First-principles data

Within r2SCAN+rVV10, Ag2Bi2O3 [P1] is found to have a conventional cell volume (70 atoms) of 1228 Å³ and a volume per atom of 17.55 Å³. ZnAl2SiN4 [Pm] was studied in MACE-MPA-0+D3(BJ) (machine-learned potential), where its conventional cell volume (Z = 1) equals 84.02 Å³. GeSeS [P21/c] was studied in r²SCAN, where its conventional cell volume (12 atoms) equals 330.7 Å³. TiNb2C3 [P-3m1] was studied in r2SCAN+rVV10, where its conventional cell volume equals 65.04 Å³ and its number of atoms in the cell equals 6.